DFT results

Formula  Space group  Method  Remark  Result
Fe2NbV3  P4/mmm, No. 123  r2SCAN+rVV10  doubtful  cell volume 82.11 Å³; number of formula units Z 1; volume per atom 13.69 Å³
Ba2BN2Cl  R-3m, No. 166  r2SCAN  -  cell volume (hexagonal axes, Z = 3) 439.2 Å³
Al4GaLa2Si  Amm2, No. 38  r2SCAN  -  cell volume (Z = 2) 345.5 Å³
HfSiC2  P3m1  PBE  -  cell volume (16 atoms) 213.4 Å³; volume per atom 13.34 Å³
SrRa4Te5  R-3m, No. 166  r2SCAN  -  cell volume (hexagonal axes) 1374 Å³; number of atoms in the cell 30; volume per atom 45.79 Å³
LiZnI7  P1  r2SCAN  -  cell volume (Z = 1) 374.2 Å³; volume per atom 41.58 Å³
CaY2O2  I4/mmm  r2SCAN+rVV10  -  cell volume 260.5 Å³; number of formula units Z 2; volume per atom 26.05 Å³
BaMg2Al2N4  Cm  r2SCAN  -  cell volume 230.9 Å³; number of formula units Z 2